Calculated properties

We ran SevenNet-l3i5+D3(BJ) (machine-learned potential) on wurtzite cadmium(II) telluride and found that its conventional cell volume is 139.4 Å³ and its number of atoms in the cell is 4.
When Cu7Ga (Fm-3m) is calculated with vdW-DF, the unit cell volume (Z = 4) is 417.5 Å³.
When Ti2TaNbN4 (Pmm2) is calculated with SevenNet-0 (machine-learned potential), the volume of the conventional unit cell is 82.05 Å³ and the number of atoms in the cell is 8.
We ran r2SCAN on Sc3OsCl3 (P2_1/m) and found that its unit-cell volume (Z = 2) is 318.5 Å³ and its volume per atom is 22.75 Å³.
When HfW4Se10 (P-3m1) is calculated with GFN1-xTB (tight binding), the volume of the conventional unit cell is 290.7 Å³ and the number of atoms in the cell is 15.
When indium monoantimonide-I is calculated with PBEsol+D3(BJ), the cell volume is 272.1 Å³, the number of atoms in the cell is 8 and the volume per atom is 34.01 Å³.
When CdMgO2 (P4/nmm) is calculated with r2SCAN+rVV10, the unit cell volume is 103.4 Å³ and the number of formula units Z is 2.
We ran SCAN on Li2AgIn (F-43m) and found that its unit-cell volume (Z = 4) is 273.1 Å³.
When Ba9Pb16Zr8O25Se2S14 (I4/mmm) is calculated with r2SCAN, the volume of the conventional unit cell is 3001 Å³ and the number of formula units Z is 2.
We ran PBE on Au2CuGe3 (P-3m1) and found that its unit cell volume is 224.8 Å³, its number of formula units Z is 2 and its volume per atom is 18.73 Å³.
When GaHf4N3 (P6_3/mmc) is calculated with r2SCAN, the unit cell volume (Z = 2) is 215.7 Å³.
We ran r2SCAN on HfTa2O4 (I4_1/amd) and found that its volume of the conventional unit cell (Z = 4) is 309.1 Å³.